First-principles data

Formula & Space group & Theory & Result \\
\hline
Ta2VC2 & R-3m & r2SCAN & interband ε2 at 0.5 eV 45; interband ε2 at 0.75 eV 41; interband ε2 at 1 eV 28; interband ε2 at 1.25 eV 21; interband ε2 at 1.5 eV 24; interband ε2 at 2 eV 18 \\
tetragonal La2NiCu3Ga4 & P-4m2 & r2SCAN & interband ε2 at 3 eV 7.8; interband ε2 at 5 eV 7.9 \\
orthorhombic La2PdGe3 & Imm2 & r2SCAN & interband ε2 at 0.5 eV 29; interband ε2 at 0.75 eV 21; interband ε2 at 1 eV 26; interband ε2 at 1.25 eV 27; interband ε2 at 1.5 eV 20; interband ε2 at 2 eV 17 \\
orthorhombic Fe2RhCu & Cmmm & r2SCAN & interband ε2 at 0.5 eV 38; interband ε2 at 0.75 eV 30; interband ε2 at 1 eV 33; interband ε2 at 1.25 eV 30; interband ε2 at 1.5 eV 28; interband ε2 at 2 eV 25 \\